Simulation summary

## IrCo5Ag2 (Amm2, No. 38), +0.5% axial strain in the [001] direction
PBEsol+DMFT results
electronic heat capacity coefficient γ: 275.36 mJ/(mol K²)

## Y2Co12P7 (P-6, No. 174)
r²SCAN results
energy above hull: 0.0 meV/atom
cohesive energy: 4.95 eV/atom
states at Fermi level: 0.33 per eV per atom
unenhanced Sommerfeld coefficient: 16.2 mJ/(mol K²)
density: 7.34 g/cm³